According to DFT (r2SCAN), Sc3Ir2Pd [P4/mmm] has a nearest-neighbour bond length d(Sc–Ir) of 2.77 angstrom and a nearest-neighbour bond length d(Sc–Pd) of 2.86 angstrom.
According to DFT (r2SCAN), CaYPd₅Si₂ [P4/mmm] has a dNN(Si–Si) of 2.38 angstrom, a nearest-neighbour bond length d(Pd–Si) of 2.39 angstrom, a nearest-neighbour bond length d(Ca–Pd) of 2.94 angstrom, a dNN(Pd–Pd) of 2.94 angstrom and a nearest-neighbour bond length d(Y–Pd) of 3.14 angstrom.
According to DFT (r2SCAN), TlSb(AsO₄)₂ [P3̄] has a nearest-neighbour bond length d(As–O) of 1.63 angstrom, a nearest-neighbour bond length d(Sb–O) of 1.97 angstrom and a nearest-neighbour bond length d(Tl–O) of 3.03 angstrom.
According to r²SCAN+rVV10, Cs₂LiLuBi₂ [Ibam] has a nearest-neighbour bond length d(Lu–Bi) of 3.02 angstrom, a nearest-neighbour bond length d(Li–Bi) of 3.08 angstrom and a nearest-neighbour bond length d(Cs–Bi) of 3.85 angstrom.
According to DFT (r2SCAN), Pt2AsTe [P-6m2] has a dNN(Pt–Pt) of 2.68 angstrom, a nearest-neighbour bond length d(Pt–As) of 2.70 angstrom and a nearest-neighbour bond length d(Pt–Te) of 2.76 angstrom.
At the DFT (r2SCAN) level, Sc₂FeRhGa₄ [Amm2] shows a nearest-neighbour bond length d(Fe–Ga) of 2.47 angstrom, a dNN(Ga–Ga) of 2.49 angstrom, a nearest-neighbour bond length d(Rh–Ga) of 2.52 angstrom, a nearest-neighbour bond length d(Sc–Rh) of 2.79 angstrom and a nearest-neighbour bond length d(Sc–Ga) of 2.85 angstrom.
According to r²SCAN+rVV10, C₁₈H₁₄N₂O₅ [Cmc2₁] has a nearest-neighbour bond length d(C–H) of 1.08 angstrom, a nearest-neighbour bond length d(C–O) of 1.21 angstrom, a nearest-neighbour bond length d(C–N) of 1.30 angstrom and a dNN(C–C) of 1.38 angstrom.
At the DFT (r2SCAN) level, NdOs₂B₂ [Fddd] shows a nearest-neighbour bond length d(Os–B) of 2.09 angstrom and a nearest-neighbour bond length d(Nd–B) of 2.87 angstrom.
According to DFT (r2SCAN), V₄MnFe [C2/m] has a nearest-neighbour bond length d(V–Fe) of 2.54 angstrom and a nearest-neighbour bond length d(V–Mn) of 2.54 angstrom.
At the DFT (r2SCAN) level, Hf₂RuPd [P4/mmm] shows a nearest-neighbour bond length d(Hf–Ru) of 2.80 angstrom and a nearest-neighbour bond length d(Hf–Pd) of 2.87 angstrom.
According to DFT (r2SCAN), TaNiRuCu [Pmmm] has a nearest-neighbour bond length d(Ni–Cu) of 2.58 angstrom and a nearest-neighbour bond length d(Ta–Ru) of 2.58 angstrom.
At the DFT (r2SCAN) level, Cu₄Au₅Ga₂ [C2/m] shows a nearest-neighbour bond length d(Au–Ga) of 2.62 angstrom, a nearest-neighbour bond length d(Cu–Au) of 2.63 angstrom and a nearest-neighbour bond length d(Cu–Ga) of 2.65 angstrom.